Simulation summary

Formula; Space group; System; Theory; Remark; Result
La3CuGeS7; #173; -; r2SCAN; -; "average QTAIM atomic volume of La 20.8 Å^3; average QTAIM atomic volume of Cu 13.3 Å^3; average QTAIM atomic volume of Ge 12.1 Å^3; average QTAIM atomic volume of S 26.8 Å^3"
ZnSn2Bi(11-20) slab; #160; t_film = 8.7 Å; LDA; -; calculated bandgap energy 0.00 eV
C11H8BrN3O; #2; 4 GPa; rVV10; doubtful; electron band mass 2.40 m_e
amorphous Si78H22 at 2.140 g/cm³; -; -; r2SCAN+rVV10; a learned potential made the glass; "specific heat capacity in the harmonic approximation at 500 K 0.943 kJ/(kg K); specific heat capacity in the harmonic approximation at 600 K 0.980 kJ/(kg K)"
HfV3Si2C2; P3m1; -; PBEsol; -; "lowest ω_opt(Γ) (< 0 if imaginary) 106.4 1/cm; phonon-limited basal-plane resistivity at 300 K 29.11 μΩ-cm; 300 K lattice-scattering resistivity along c 74.12 μΩ-cm; λep 0.501; electronic mean free path at T = 300 K 5.674 nm"
La2NiO4; Cmce; -; PBEsol+U; without LO-TO splitting; highest phonon wavenumber at q = 0 (without LO–TO splitting) 687 1/cm
Sr3MoO6; #1; -; r2SCAN; -; mean atomic volume 14.2 Å3/atom
KCmGeS4; #4; -; r2SCAN+rVV10; -; "Vzz(K) 0.85 ×10²¹ V/m²; ηQ(K) 0.23; magnitude of the K quadrupole coupling constant 1.25 MHz; highest ν_NQR(K) 0.628 MHz; Vzz(Ge) -2.93 ×10²¹ V/m²; ηQ(Ge) 0.64"
TiWCN; #109; -; vdW-DF2; -; formation energy from the elements -0.62 eV/atom
YCu2Sn2; #129; biaxially strained by -2% in the (001) plane; HSE06; -; mean atomic volume 20.2 Å3/atom
Ca3Ru4Si4; I-43m; -; r2SCAN; -; calculated bandgap energy 0.00 eV
Ba2VO4; #14; -; r2SCAN+U; -; "% change in a per 1% change in cell volume 0.43; percentage b-axis strain at 1% volumetric strain 0.22; percent change in lattice parameter c per 1% change in volume 0.27"